compound; symmetry; method; result
tetragonal YScSb; No. 129; r²SCAN; highest-frequency Sb NQR line 12.0 MHz
cubic Fr2TlYI6; No. 225; r2SCAN+rVV10; highest-frequency I NQR line 80.5 MHz